Simulation summary

Ba₃ZnO₄ [No. 38] was studied in MS1, where its average electron effective mass equals 0.45 m_e.
Within r2SCAN+rVV10, ordered Hg₀.₅Zn₀.₅Te [No. 31] is found to have an average electron effective mass of 0.06 m_e.
davidlloydite (Zn₃(AsO₄)₂·4H₂O) was studied in DFT (r2SCAN), where its average electron effective mass equals 0.44 m_e.
HgInTeI [No. 156] was studied in r2SCAN+rVV10, where its average electron effective mass equals 0.16 m_e.
Within rev-vdW-DF2, a two-dimensional crystal of N₂SI₂ [No. 14] (1 ML) is found to have an average electron effective mass of 1.10 m_e.
RbTlHg₂F₈ [No. 10] was studied in DFT (r2SCAN), where its average electron effective mass equals 0.70 m_e.
Pb₄ZnSeTe₄ [No. 139] was studied in DFT (LDA), where its average electron effective mass equals 0.23 m_e.
Within r2SCAN+rVV10, Sn3F8 [P21/c] is found to have an average electron effective mass of 0.78 m_e.
Within DFT (r2SCAN), ordered In₀.₂₅Al₀.₇₅P₀.₅Sb₀.₂₅As₀.₂₅ [No. 38] is found to have an average electron effective mass of 0.29 m_e.
BaSrMgAs₂ [No. 36] was studied in GLLB-SC, where its average electron effective mass equals 0.37 m_e.
Tl₃Ce₃ZrSe₈ [No. 166] was studied in r2SCAN+rVV10, where its average electron effective mass equals 1.00 m_e.
Within r2SCAN+rVV10, Cs₂CuScCl₆ [No. 225] is found to have an average electron effective mass of 7.80 m_e.
Within DFT (r2SCAN), RbCuHfSe2S [Cmcm] is found to have an average electron effective mass of 0.62 m_e.
Within r2SCAN+D3(BJ)-ATM, ordered NaAgBr₁.₅I₀.₅ [No. 5] is found to have an average electron effective mass of 0.34 m_e.
Fr2RbNiF6 [I4/mmm] was studied in r2SCAN+U, where its average electron effective mass equals 4.90 m_e.
Within r2SCAN+U+rVV10, elpasolite Cs₂NaMoCl₆ is found to have an average electron effective mass of 1.10 m_e.
Within r2SCAN+rVV10, 3R-MoS2 [R3m] is found to have an average electron effective mass of 0.72 m_e. In the lab, MoS2 (P63/mmc) shows an electron mass of 0.85 m_e (approximate, electron-doped surface layer, density of order 1e13 cm-2, ARPES).
PbHg₄S₄Se [No. 160] was studied in EV93, where its average electron effective mass equals 0.10 m_e.
Within rev-vdW-DF2, ordered In₀.₇₅Ga₀.₂₅S [No. 8] (-2% (100) biaxial strain) is found to have an average electron effective mass of 0.16 m_e.
ordered Ba₁.₅Sr₀.₅SiO₄ [No. 164] was studied in DFT (r2SCAN), where its average electron effective mass equals 0.99 m_e.
Within r2SCAN+rVV10, AsSeS [No. 12] is found to have an average electron effective mass of 0.38 m_e.
ordered In₀.₁₂₅Sc₀.₁₂₅Al₀.₇₅N [No. 156] was studied in vdW-DF3-opt2, where its average electron effective mass equals 0.47 m_e.
Within DFT (r2SCAN), SrAcON [No. 123] is found to have an average electron effective mass of 0.41 m_e.
RbTaP₂O₈ [No. 12] (+0.5% [001] uniaxial strain) was studied in DFT (PBEsol) (remark: doubtful), where its average electron effective mass equals 1.19 m_e.